Computed values

Zr2Nb2Fe4AsP3 (space group Pm)
functional: r²SCAN
average nearest-neighbor distance around P (CN = 9): 2.493 angstrom
average nearest-neighbor distance around As (CN = 9): 2.548 angstrom